DFT results

BaLaAgTe2Se (Cmcm) was studied in r2SCAN with spin–orbit coupling, where its Seebeck coefficient S$_a$ of the undoped material at 600 K equals -99 μV/K, its Seebeck coefficient S$_a$ of the undoped material at 900 K equals -124 μV/K, its thermoelectric power of the undoped crystal parallel to the b axis at 600 K equals 128 μV/K, its thermoelectric power of the undoped crystal parallel to the b axis at 900 K equals 87 μV/K, its S$_c$ (undoped, 600 K) equals -458 μV/K and its S$_c$ (undoped, 900 K) equals -365 μV/K.

Within r2SCAN with HSE06 band edges, aluminum on the germanium site in Ge(SeO$_3$)$_2$ (No. 14) is found to have an emission linewidth at room temperature for electron capture by the 0 charge state of 0.67 eV.

Within r2SCAN, Ag$_5$Zn$_2$Al$_4$ (No. 12) is found to have a bulk modulus K of 95 GPa.

Within r2SCAN, YGa2Al2 (I4/mmm) is found to have an unscreened intraband plasma energy of 5.75 eV, a lowest principal unscreened plasma frequency of 5.36 eV, a lowest plasmon frequency of 14.32 eV, a −Re(ε)/Im(ε) at a wavelength of 633 nm of 0.21, a solar absorptance at zero transmittance of 36 % and a luminous transmittance of a 10 nm thick film of 19 %.

Within B3LYP, CuAl2-type Zr$_2$Ni (remark: from a calculation that gave no moduli) is found to have an elastic stiffness coefficient c$_{11}$ of 148 GPa, an elastic stiffness coefficient c$_{12}$ of 147 GPa, an elastic stiffness coefficient c$_{13}$ of 80.7 GPa, an elastic stiffness coefficient c$_{33}$ of 156 GPa, an elastic stiffness coefficient c$_{44}$ of 14.2 GPa and an elastic stiffness coefficient c$_{66}$ of -0.2 GPa. Experiment gives it a C11 of 159 GPa (CuAl2 (C16) type), a C12 of 128.2 GPa (single crystal, 293 K), a C13 of 85.7 GPa (single crystal, 293 K), a C33 of 147 GPa (CuAl2 (C16) type), a C44 of 23.99 GPa (single crystal, 293 K) and a C66 of 9.66 GPa (single crystal, 293 K).

Pu2ScLiO8 (Cmmm, orthorhombic) was studied in r2SCAN, where its c-axis hole mass m$_h$,c equals 1.0 m₀.

WAl$_{15}$Sb$_{12}$As$_4$ (No. 160) was studied in r2SCAN+rVV10, where its maximum local magnetic moment equals 1.54 Bohr magnetons, its net magnetization equals 0.00 T and its energy of the lowest non-ferromagnetic order relative to the ferromagnetic state equals -3 meV per magnetic atom.

Within r2SCAN+rVV10, the 413 MAX phase AlTi$_4$N$_3$(0001)/rhombohedral MgAl$_2$Se$_4$(0001) interface is found to have a closest atomic contact across the interface of 2.47 Å and an interface dipole potential of 1.30 eV.

Within HSE06, HfNb3Mo2N6 (P3m1) is found to have a calculated band gap E$_g$ of 0.00 eV.

Within HSE06 with spin–orbit coupling, electrons in BaLa2In2S7 (Pbam) is found to have a Seebeck coefficient S at room temperature and doping concentration 1e+18 cm⁻³ of -330 μV/K, a Seebeck coefficient S at room temperature and doping concentration 1e+19 cm⁻³ of -148 μV/K and a Seebeck coefficient S at room temperature and doping concentration 1e+20 cm⁻³ of -53 μV/K.

hexagonal WC (P-6m2) was studied in HSE06 with spin–orbit coupling, where its intrinsic thermopower at room temperature with a scattering rate proportional to the density of states equals -6 μV/K, its intrinsic thermopower at 600 K with a scattering rate proportional to the density of states equals -6 μV/K and its intrinsic thermopower at 900 K with a scattering rate proportional to the density of states equals -2 μV/K.

Cr$_2$S$_2$ICl (No. 25) was studied in r2SCAN+rVV10, where its absolute local spin moment on Cr including SOC equals 2.79 Bohr magnetons and its net μ$_{spin}$ (SOC) equals 6.00 μB per formula unit.

K$_3$LiNp$_2$Te$_6$ (No. 12) was studied in r2SCAN+rVV10, where its main component V$_{zz}$ of the EFG tensor at Li equals 0.01 ×10²¹ V/m², its quadrupole asymmetry parameter for lithium equals 0.31, its Li quadrupolar coupling constant C$_Q$ (absolute value) equals 0.0096 MHz and its highest Li NQR frequency equals 0.0049 MHz.

Pmn21 Cu2MgSiS4(010) on Pmn21 Cu3PSe4(010) was studied in r2SCAN+rVV10 with HSE06 band edges, where its valence band discontinuity ΔE$_v$ (positive if higher in Cu$_2$MgSiS$_4$) equals -0.87 eV and its conduction band discontinuity ΔE$_c$ (positive if higher in Cu$_2$MgSiS$_4$) equals 1.16 eV.

Within r2SCAN+rVV10, Sn4AsSeS2 (P2/m) is found to have a minimum Sn–S interatomic distance of 2.86 Å, a minimum Sn–As interatomic distance of 2.88 Å and a minimum Sn–Se interatomic distance of 2.94 Å.

Within r2SCAN, Cd$_6$PdO$_8$ (No. 225) is found to have a bulk modulus K of 136 GPa.